Calculated properties

Ta2NbSi (space group Ama2)
functional: r2SCAN+D3(BJ)-ATM+SOC
ΔH_f: -0.35 eV/atom